{"formula": "trigonal ZrGe2O6", "sg": "No. 162", "case": "temperature: 300", "xc": "Boltzmann equation in r²SCAN", "mean lattice thermal conductivity in r2SCAN at 300 K [W/(m K)]": 17.2, "lattice thermal conductivity in its worst direction at 300 K by the Boltzmann equation in r2SCAN [W/(m K)]": 15.94, "ratio of the best direction's lattice thermal conductivity to the worst's at 300 K by the Boltzmann equation in r2SCAN": 1.12, "mean width of the phonons, as a share of their frequency, at 300 K by the Boltzmann equation in r2SCAN [%]": 1.20, "share of the lattice thermal conductivity that is tunnelling between modes at 300 K by the Boltzmann equation in r2SCAN [%]": 2.56}
{"formula": "monoclinic Be2B2O5", "sg": "No. 8", "case": "temperature: 300", "xc": "Boltzmann equation in r²SCAN", "mean lattice thermal conductivity in r2SCAN at 300 K [W/(m K)]": 103.3, "lattice thermal conductivity in its worst direction at 300 K by the Boltzmann equation in r2SCAN [W/(m K)]": 74.82, "ratio of the best direction's lattice thermal conductivity to the worst's at 300 K by the Boltzmann equation in r2SCAN": 2.12, "mean width of the phonons, as a share of their frequency, at 300 K by the Boltzmann equation in r2SCAN [%]": 0.30, "share of the lattice thermal conductivity that is tunnelling between modes at 300 K by the Boltzmann equation in r2SCAN [%]": 0.00}